Calculated properties

4H-ZnS (initial symmetry P63mc) was studied in PET-OMAD-S (machine-learned potential), where its entropy at 298.15 K equals 58.82 J/(mol K). Experiment gives ZnS (F-43m) a standard entropy of 57.7 J/(mol K) (298 K, more stable of two crystalline forms).
Within PBEsol, hexagonal NbB$_2$ is found to have an entropy at 298.15 K of 39.00 J/(mol K). In the lab, it shows a standard entropy of 37.4 J/(mol K) (hexagonal, 298 K).
AlB2-type HfB$_2$ (space group P6/mmm) (at a pressure of 10 GPa) was studied in PET-OMAD-S (machine-learned potential), where its entropy at 298.15 K equals 43.14 J/(mol K). As measured, HfB2 (P6/mmm) at ambient pressure has a standard entropy of 10.2 cal/(mol K) (298 K).
Within PBEsol, AlIn$_2$N$_3$ (space group P$\bar{3}$m1) is found to have an entropy at 298.15 K of 120.60 J/(mol K).
Al$_2$PN (space group R3m) was studied in PBEsol, where its entropy at 298.15 K equals 68.44 J/(mol K).
omega-Ti (at a pressure of 12 GPa) was studied in PBEsol, where its entropy at 298.15 K equals 27.77 J/(mol K). Experiment gives Ti (hexagonal, P63/mmc) at ambient pressure a standard entropy of 30.7 J/(mol K) (298 K).
GaBAs$_2$ (space group P$\bar{4}$m2) was studied in PBEsol, where its entropy at 298.15 K equals 99.40 J/(mol K).
wurtzite CdSe (space group P6$_3$mc) was studied in PBEsol, where its entropy at 298.15 K equals 86.56 J/(mol K). Experiment gives CdSe (P63mc) a standard entropy of 83.3 J/(mol K) (hexagonal, 298 K).
AlBAs$_2$ (space group P$\bar{4}$m2) was studied in PET-OMAD-S (machine-learned potential), where its entropy at 298.15 K equals 92.92 J/(mol K).
Bi$_2$Mg$_2$Ca (space group P$\bar{3}$m1) (at a pressure of 2 GPa) was studied in PBEsol, where its entropy at 298.15 K equals 194.00 J/(mol K).
OsB$_2$ (space group P6$_3$/mmc) was studied in PET-OMAD-S (machine-learned potential), where its entropy at 298.15 K equals 45.27 J/(mol K).
Within PET-OMAD-S (machine-learned potential), K4P2Zn (space group R-3m) is found to have an entropy at 298.15 K of 291.27 J/(mol K).
Within PET-OMAD-S (machine-learned potential), K2HgO2 (space group I4/mmm) is found to have an entropy at 298.15 K of 176.05 J/(mol K).
WC-type TaC was studied in PBEsol, where its entropy at 298.15 K equals 45.60 J/(mol K). In the lab, TaC (Fm-3m) shows a standard entropy of 42.258 J/(mol K) (298 K).
Within PET-OMAD-S (machine-learned potential), Ga$_3$P$_2$N (space group P3m1) is found to have an entropy at 298.15 K of 150.66 J/(mol K).
Within PBEsol, 2H-CuScO2 (space group P63/mmc) is found to have an entropy at 298.15 K of 89.76 J/(mol K).
Zn$_2$SrAs$_2$ (space group P$\bar{3}$m1) was studied in PBEsol, where its entropy at 298.15 K equals 187.15 J/(mol K).
Within PBEsol, Y$_2$AsPO$_8$ (space group I$\bar{4}$m2) is found to have an entropy at 298.15 K of 210.0 J/(mol K), a long-wavelength refractive index (mean over directions) of 1.867 and a birefringence (extraordinary less ordinary index) of 0.121.
Within PBEsol, rhombohedral Al$_4$C$_3$ (at a pressure of 10 GPa) is found to have an entropy at 298.15 K of 81.76 J/(mol K). Experimentally, Al4C3 (trigonal, R-3m) at ambient pressure has a standard entropy of 89 J/(mol K) (298.15 K).
PdCs$_2$C$_2$ (space group P$\bar{3}$m1) was studied in PET-OMAD-S (machine-learned potential), where its entropy at 298.15 K equals 205.80 J/(mol K).
Within PET-OMAD-S (machine-learned potential), AlBaGeH (space group P3m1) is found to have an entropy at 298.15 K of 111.48 J/(mol K).
Sr$_2$NCl (space group R$\bar{3}$m) was studied in LDA, where its entropy at 298.15 K equals 125.64 J/(mol K).
WSi (space group P$\bar{6}$m2) was studied in PBEsol, where its entropy at 298.15 K equals 50.98 J/(mol K).
Within PET-OMAD-S (machine-learned potential), γ''-NbNi3 (space group I4/mmm) is found to have an entropy at 298.15 K of 114.44 J/(mol K).